DFT results

Task: estimate the r2SCAN+rVV10 result for Na3ErBr6 in C2, #5.
Answer: electron density-of-states effective mass 3.1 mₑ, effective DOS Nc (T = 300 K) 1.4e+20 cm^-3, CB1–CB2 separation 0.08 eV, hole mass 2.5 mₑ, m*_DOS,h 4.2 mₑ and effective density of states in the valence band at 300 K 2.2e+20 cm^-3

Task: estimate the r2SCAN+rVV10 result for P2_1/c As2S3 (010) with a P-3m1 PtSe2 (0001) overlayer.
Answer: minimum interfacial distance 3.23 angstrom and interfacial dipole shift 0.03 eV

Task: estimate the r2SCAN+U result for a (001)-oriented V2SiO5 surface in Fddd, #70 (top layer half a plane of V, then 2 O).
Answer: offset of occupied surface levels above the VB edge 0.48 eV and half the trace of the surface stress tensor (tensile positive) -0.4 N/m

Q: What does rVV10 give for SnMgSeTe in P63mc?
A: The hole eff. mass (directional harmonic avg.) is 0.465 mₑ, the G_Hill is 10.00 GPa, the modulus of elasticity (Hill average) is 26.95 GPa, the single-crystal elastic constant C11 is 50.58 GPa and the single-crystal elastic constant C12 is 26.12 GPa.

Q: What does r2SCAN+U+rVV10 give for CrSn2F6 in C2/c, #15?
A: The paramagnetic Curie temperature θp is 0.44 K.

Task: estimate the r2SCAN+rVV10 result for Sr4SbP2 in I-42d, #122.
Answer: Sb 5s electron count per atom (filled states) 1.8, EF-referenced center of mass of the occupied Sb 5s partial DOS -7.96 eV, Sb 5p electron count per atom (filled states) 4.7, EF-referenced center of mass of the occupied Sb 5p partial DOS -0.98 eV, P 3p electron count per atom (filled states) 4.8 and EF-referenced center of mass of the occupied P 3p partial DOS -0.91 eV

Task: estimate the DFT-r2SCAN result for Y10OsAl3 in P6_3/mmc, #194.
Answer: main component Vzz of the EFG tensor at Al -1.46 ×10²¹ V/m², EFG asymmetry parameter η at the Al site 0.79, Al quadrupolar coupling magnitude 5.17 MHz and highest-frequency Al NQR line 1.42 MHz

Q: What does phonons at Γ and the response to a field (r2SCAN+rVV10) give for ordered CdTe0.5S0.5 in R3m, #160?
A: The εs (AMSET input) is 10.5 and the effective polar-mode energy Epo is 28 meV.

Task: estimate the DFT-r2SCAN result for RbKCrO4 in P2_1/m, #11.
Answer: Rb 4p electron count per atom (filled states) 6.0, occupied Rb 4p band center relative to the valence band maximum -8.43 eV, K 3p electron count per atom (filled states) 6.0, occupied K 3p band center relative to the valence band maximum -11.15 eV, Cr 3d electron count per atom (filled states) 3.9 and occupied Cr 3d band center relative to the valence band maximum -3.22 eV

Q: What does DFT-r2SCAN give for Ca2AgSi in P2_1/m, #11?
A: The unscreened Drude plasma energy is 2.45 eV, the smallest eigenvalue of the unscreened plasma frequency tensor is 1.71 eV, the lowest plasmon energy ħω_pl is 11.64 eV, the negative of the ratio of the real to the imaginary part of the permittivity at 633 nm is 0.27, the opaque-surface solar absorptance α_sol is 49 % and the luminous transmittance of a 10 nm thick film is 34 %.

Task: estimate the DFT-r2SCAN result for Rh2ZnAl in Pmma, #51.
Answer: bulk modulus 205 GPa

Q: What does r2SCAN+rVV10 give for Fr5NbS4Cl2 in Amm2, #38?
A: The ΔE_hull is 74 meV per atom, the ρ_calc is 4.71 g/cm^3 and the formation energy with SOC is -1.662 eV per atom.

Task: estimate the DFT-r2SCAN result for Ni6SiSb in P4/mmm, #123.
Answer: second-order elastic constant C11 310 GPa, second-order elastic constant C12 157 GPa, second-order elastic constant C13 161 GPa, second-order elastic constant C33 302 GPa, second-order elastic constant C44 105 GPa and second-order elastic constant C66 105 GPa

Task: estimate the DFT-r2SCAN result for SrIr12B6 in R-3m, #166.
Answer: B quadrupolar coupling magnitude 0.543 MHz and highest-frequency B NQR line 0.302 MHz

Task: estimate the DFT-r2SCAN result for a (102)-oriented BaMg4Si3 surface in P4/mmm, #123 (top layer Mg, then Si).
Answer: half the trace of the surface stress tensor (tensile positive) 0.8 N/m

Q: What does DFT-r2SCAN give for Tl2SrNpF8 in Pmmm, #47?
A: The ΔE_hull is 23 meV per atom, the cohesive energy Ec is 4.82 eV per atom, the ρ_calc is 6.84 g/cm^3 and the formation energy with SOC is -3.336 eV per atom.

Q: What does DFT-r2SCAN give for the Mössbauer signal from 99Ru nuclei in V3Ru in Immm, #71?
A: The Ru isomer shift relative to Ru metal is 0.23 mm/s, the Mössbauer quadrupole coupling of ruthenium is 0.39 mm/s, the main component Vzz of the EFG tensor at Ru is 5.02 ×10²¹ V/m² and the EFG asymmetry parameter η at the Ru site is 0.22.

Task: estimate the r2SCAN+rVV10 result for K2TlGeBr5 in Cmc21.
Answer: enthalpy of formation -1.25 eV per atom

Q: What does DFT-r2SCAN give for La2InGa2 in P4/mbm, #127?
A: The bare plasma frequency ωpl is 2.66 eV, the rms electron group velocity at EF is 3.20 ×10⁵ m/s, the interconnect figure of merit ρλ is 24.3 ×10⁻¹⁶ Ω m², the lowest plasma frequency ωp is 2.66 eV, the largest intraband plasma frequency is 2.67 eV and the product of bulk resistivity and mean free path (ρ0λ) along the optimal axis is 22.0 ×10⁻¹⁶ Ω m².

Q: What does r2SCAN+rVV10 give for C7H4N2O2 in P2_12_12_1, #19?
A: The C–H nearest-neighbor distance is 1.08 angstrom, the C–N nearest-neighbor distance is 1.17 angstrom and the O–N nearest-neighbor distance is 1.22 angstrom.

Q: What does DFT-r2SCAN give for ScW2Mn9 in C2, #5?
A: The main component Vzz of the EFG tensor at Sc is 1.61 ×10²¹ V/m², the EFG asymmetry parameter η at the Sc site is 0.22, the Sc quadrupolar coupling magnitude is 8.54 MHz, the highest-frequency Sc NQR line is 1.82 MHz, the main component Vzz of the EFG tensor at W is 7.98 ×10²¹ V/m² and the EFG asymmetry parameter η at the W site is 0.55.

Task: estimate the DFT-r2SCAN result for HoAl3 in R-3m.
Answer: ε2^inter(0.5 eV) 58, ε2^inter(0.75 eV) 39, ε2^inter(1 eV) 31, ε2^inter(1.25 eV) 32, ε2^inter(1.5 eV) 33 and ε2^inter(2 eV) 29

Q: What does DFT-r2SCAN give for a (010)-oriented Ag16Cu8AuP7Se32 surface in P1, #1 (remark: may be polar)?
A: The γ_surf is 0.27 J m-2.

Q: What does DFT-r2SCAN give for MgZnS2 in Pmn21?
A: The u_rms(S) along a at 298 K is 0.098 angstrom, the RMS atomic displacement (S, b axis, 298 K) is 0.097 angstrom and the rms displacement of S along c at 298 K is 0.100 angstrom.